DFT results

triclinic Zn₂Co₃O₈ (zinc cobalt oxide) [P-1, No. 2] | r²SCAN+U | distance to the convex hull 148 meV atom⁻¹ | ρ_calc 5.68 g/cm^3
tetragonal YbTaO₄ (ytterbium tantalum oxide) [I4₁/amd, No. 141] | HSE06 hybrid DFT | ρ_calc 8.258 g/cm^3 | average nearest-neighbor distance ⟨d_NN⟩ 1.904 Å | lattice parameter a 7.128 Å | unit-cell edge length c 6.617 Å | mean distance d_avg of the 4 nearest atoms from the Ta site 1.842 Å
a-Si₀.₆₆Al₀.₃₄O₀.₅₆N₀.₈₄ | r²SCAN+rVV10 (remark: a learned potential made the glass; this method failed its lab check; its conductivities tend to be low) | harmonic (Allen-Feldman) thermal conductivity at 600 K 1.65 W/m-K
cubic LiK₂AlCl₆ (lithium potassium aluminum chloride) [Fm-3m, No. 225] | r2SCAN meta-GGA (remark: doubtful) | hole eff. mass (directional harmonic avg.) 1.271 m₀
orthorhombic Ca₂SnO₄ (calcium tin oxide) [Imma, No. 74], at a temperature of 600 K | r2SCAN meta-GGA | κ_L along a 7.3 W/m-K | b-axis lattice thermal conductivity 5.2 W/m-K | κ_L along c 5.8 W/m-K
cubic NiIrB (nickel iridium boride) [F-43m, No. 216] | r2SCAN meta-GGA | volume-specific absorption cross-section σ_abs/V of a small sphere in H₂O (400–700 nm) 19 μm²/μm³ | volume-specific absorption cross-section σ_abs/V of a small sphere in H₂O (700–1350 nm) 4.0 μm²/μm³
rhombohedral CaRuF₆ (calcium ruthenium fluoride) [R-3, No. 148] | r2SCAN meta-GGA | effective hole mass parallel to the ab plane 16 m₀ | hole effective mass along [001] 11 m₀
orthorhombic intermetallic Co₂Ni₃Ir [Cmmm, No. 65] | r2SCAN meta-GGA | ε_2 at 3 eV excluding the intraband (Drude) term 17 | ε_2 at 5 eV excluding the intraband (Drude) term 5.0
tetragonal LiCoMn₂S₄ (lithium cobalt manganese sulfide) [I-42m, No. 121] | r2SCAN meta-GGA | largest atom-resolved magnetic moment 3.97 Bohr magnetons | magnetisation μ_0M 0.44 T | magnitude of the spin polarisation of the Fermi-level density of states 100 % | min(E_non-FM) − E_FM -176 meV per magnetic atom
P6/mmm LaGa2(10-12) on Ia-3d Y3Al5O12(100) | r²SCAN+rVV10 | shortest interatomic distance across the interface 2.24 Å | interface dipole -0.0199 eV
orthorhombic intermetallic Co₂Pd [Pnma, No. 62] | r2SCAN meta-GGA | bulk modulus 194 GPa
triclinic C₃₄H₂₈Cl₄Cu₂N₂O₈ [P-1, No. 2] | r²SCAN+rVV10 | ⟨V_Bader⟩(N) 12.9 Å^3 | ⟨V_Bader⟩(H) 6.4 Å^3 | ⟨V_Bader⟩(Cu) 9.1 Å^3 | ⟨V_Bader⟩(C) 10.2 Å^3 | ⟨V_Bader⟩(O) 15.0 Å^3 | ⟨V_Bader⟩(Cl) 31.1 Å^3